We ran BLYP on Nb2Si (space group I4/mcm) and found that its volume of the conventional unit cell is 205.5 Å³ and its number of atoms in the cell is 12.
When PtCd2 (space group Fm-3m) is calculated with PBE, the conventional cell volume is 270.6 Å³ and the number of atoms in the cell is 12.
When TlBa2TeO6 (space group R-3) is calculated with r2SCAN, the cell volume (hexagonal axes) is 472.5 Å³ and the number of formula units Z is 3.
We ran AM05 on Ba2V4Te3O18 (space group C2/c) and found that its unit cell volume is 1670 Å³, its number of formula units Z is 4 and its volume per atom is 15.46 Å³.
We ran PBEsol+D3(BJ) on ordered Cd0.25Zn0.75Se (space group Pm) and found that its cell volume V (8 atoms) is 188.3 Å³.
When Ti7SiN8 (space group Fm-3m) is calculated with r2SCAN, the volume of the unit cell is 593.3 Å³ and the number of atoms in the cell is 64.
When LiInHfS4 (space group P4122) is calculated with r2SCAN+rVV10, the volume of the conventional unit cell is 600.0 Å³ and the number of formula units Z is 4.
When Zr3Ni3Sb4 (space group I-43d) is calculated with r2SCAN, the unit-cell volume (Z = 4) is 752.0 Å³ and the volume per atom is 18.80 Å³.
We ran PBEsol on CaMgHgF6 (space group Imm2) and found that its cell volume V (Z = 2) is 225.6 Å³.
When AuScSe2 (space group P3m1) is calculated with PBEsol, the unit-cell volume (4 atoms) is 98.24 Å³ and the volume per atom is 24.56 Å³.
When Ti2HfTaC2N2 (space group C2/m) is calculated with HSE06, the volume of the unit cell is 337.1 Å³ and the number of atoms in the cell is 32.
We ran r2SCAN+SOC on Rh2AgZn3 (space group P4/mmm) and found that its cell volume V (Z = 1) is 83.99 Å³.